[DFT (r2SCAN)] Hf2Nb2C3 (C2/m): unit cell volume (Z = 2) = 187.4 Å³
[DFT (r2SCAN)] Tl4Au4Se2TeS (Imm2): unit cell volume = 719.7 Å³, number of formula units Z = 2, volume per atom = 29.99 Å³
[SevenNet-0 (machine-learned potential)] CdIn2 (Fm-3m): unit cell volume = 341.2 Å³, number of formula units Z = 4
[r²SCAN+rVV10] LiLuNiSn (F-43m): unit cell volume (16 atoms) = 261.3 Å³